Calculated properties

[r2SCAN] Hg3Se2Cl2 [I213]: unit cell volume (28 atoms) = 774.5 Å³
[r2SCAN+rVV10] C14H12BrF3O2 [P21]: conventional cell volume (64 atoms) = 664.3 Å³
[r2SCAN] Hg3Ga2S6 (mercury gallium sulfide) [P21]: unit cell volume = 523.8 Å³, number of atoms in the cell = 22, volume per atom = 23.81 Å³
[EAM (force field)] intermetallic Ag2Cu4Al [R3m]: unit cell volume (hexagonal axes) = 301.4 Å³, number of atoms in the cell = 21
[PET-OMat-S (machine-learned potential)] Sr2Mg2SeS3 [Pmm2]: unit cell volume = 195.6 Å³, number of atoms in the cell = 8, volume per atom = 24.45 Å³
[PET-MAD-S 1.6 (machine-learned potential)] ordered AlAs0.375Sb0.625 [R3m]: unit-cell volume (hexagonal axes, 48 atoms) = 1295 Å³
[LDA] YLuO3 (yttrium lutetium oxide) [R-3c]: conventional cell volume (hexagonal axes, 30 atoms) = 394.1 Å³, volume per atom = 13.14 Å³
[optB86b-vdW] cubic La2O3 [Ia-3]: volume of the unit cell = 1458 Å³, number of atoms in the cell = 80
[r2SCAN] Lu3Co2Ge7 (lutetium cobalt germanide) [Cmmm]: cell volume (Z = 2) = 418.3 Å³, volume per atom = 17.43 Å³
[r2SCAN+rVV10] Cs2LiGdI6 (cesium lithium gadolinium iodide) [Fm-3m]: cell volume (40 atoms) = 1686 Å³
[PBE] KFeSe2 (potassium iron selenide) [C2/c] (remark: not the ground state): unit cell volume (16 atoms) = 443.9 Å³, volume per atom = 27.74 Å³
[LAK] rock-salt SrTe [Fm-3m]: volume of the unit cell = 312.4 Å³, number of formula units Z = 4
[PET-OMat-S (machine-learned potential)] Ag2CuInS4 [Aem2]: unit-cell volume = 719.5 Å³, number of formula units Z = 4
[PBE+U] Na2La2Mn3O10 (sodium lanthanum manganese oxide) [I4/mmm]: unit-cell volume = 409.0 Å³, number of atoms in the cell = 34
[HSE06] intermetallic Ta4Ti5 [I4/mmm]: unit cell volume (18 atoms) = 318.3 Å³
[GFN1-xTB (tight binding)] SiC [P3m1]: unit-cell volume (10 atoms) = 112.9 Å³, volume per atom = 11.29 Å³
[PBE+D3(BJ)] VSnS4 (vanadium tin sulfide) [C2/m]: volume of the conventional unit cell (12 atoms) = 234.1 Å³
[r2SCAN] intermetallic SrAl4 [I4/mmm]: cell volume = 222.4 Å³, number of formula units Z = 2
[PET-OMAD-S (machine-learned potential)] ScInN2 [I-42d]: conventional cell volume (16 atoms) = 237.3 Å³
[r2SCAN] GaBr2O4(ClO2) [P21/m]: conventional cell volume (20 atoms) = 377.4 Å³
[PET-OMAD-S (machine-learned potential)] MgPd6Al [P4/mmm]: unit cell volume (8 atoms) = 116.6 Å³
[r2SCAN] InCu7O4 [C2/m]: unit cell volume = 341.6 Å³, number of atoms in the cell = 24
[r2SCAN] Ti4Co7Ge3Si3 [R3m]: conventional cell volume (hexagonal axes, 51 atoms) = 636.7 Å³
[HSE12s] MgZnSn2Se3Te [Cm]: cell volume V = 448.2 Å³, number of formula units Z = 2